compound  symmetry  functional  remark  result
NbVCu2Ge4  P4mm  PET-OMAD-S (machine-learned potential)  -  ΔHf -0.26 eV atom⁻¹
Sc₄Rh₂Cu₃  #12  r2SCAN  -  shortest Cu–Cu bond length 2.53 angstrom; NN Sc–Cu separation 2.68 angstrom; NN Sc–Rh separation 2.68 angstrom
ThRu₂Ge₂  #139  r2SCAN  metallic, and in good metals electrons carry most of the heat  Pugh's ratio B/G 2.08; longitudinal sound velocity vL 5.04 km s⁻¹; speed of sound (transverse waves) 2.72 km s⁻¹; vm 3.04 km s⁻¹; Debye temperature 344 K; minimum lattice thermal conductivity κ_min 0.84 W/m·K
La₆CoPtAu₂  #14  r2SCAN  -  ρλ figure of merit along the worst transport axis 34.9 ×10⁻¹⁶ Ω m²